DFT results

## Ti5C4N in R-3m
r²SCAN results
cell volume V (hexagonal axes): 300.0 Å³
number of atoms in the cell: 30

## ScAl2AsTe3 in P3m1
r2SCAN+rVV10 results
cell volume: 199.9 Å³
number of atoms in the cell: 7

## cesium tetrabromoaluminate in Pnma
PET-OMAD-S+D3(BJ) (machine-learned potential) results
unit cell volume: 822.6 Å³
number of formula units Z: 4

## CoAl5 intermetallic in P-62m
SCAN+rVV10 results
volume of the unit cell (6 atoms): 85.04 Å³
volume per atom: 14.17 Å³

## ordered Ga0.25Al0.75As0.75Sb0.25 in R3m
r²SCAN results
cell volume V (hexagonal axes, 24 atoms): 585.6 Å³

## La3Mo4O16F in P-1
HSE results
unit-cell volume (48 atoms): 748.3 Å³

## Heusler Ni2NbGa in Fm-3m
PET-OMATPES (a learned potential that was trained on r2SCAN), at its own relaxed structure and not DFT's results
unit cell volume (16 atoms): 210.6 Å³

## LaZrBi in P4/nmm
GGA-PBE results
unit cell volume: 177.7 Å³
number of formula units Z: 2

## B2 ScMg
PET-MAD-S 1.6 (machine-learned potential) results
unit cell volume: 46.71 Å³
number of formula units Z: 1

## ordered Hg0.75Zn0.25Te in R3m
HSE results
unit cell volume (hexagonal axes): 808.8 Å³
number of atoms in the cell: 24

## ScCuO2 in C2/m
GGA-PBEsol results
remark: doubtful: it relaxed to a cell whose proportions differ from the given one's by over 8%
volume of the conventional unit cell: 100.8 Å³
number of formula units Z: 2

## Cu3Al5 intermetallic in P-6m2
PET-OMat-S (machine-learned potential) results
unit cell volume: 114.2 Å³
number of atoms in the cell: 8

## pyrite titanium dioxide
GGA-PBE results
volume of the conventional unit cell: 117.3 Å³
number of atoms in the cell: 12
volume per atom: 9.778 Å³

## LaAuZn3 intermetallic in I4mm
GGA-PBEsol results
unit cell volume: 195.3 Å³
number of atoms in the cell: 10

## lead gallium niobium oxide (Pb2GaNbO6) in Cmc21
r²SCAN results
unit-cell volume (Z = 8): 1023 Å³

## manganese iron aluminum boride (Mn4Fe10AlB4) in P-4m2
r²SCAN results
cell volume V (19 atoms): 194.6 Å³
volume per atom: 10.24 Å³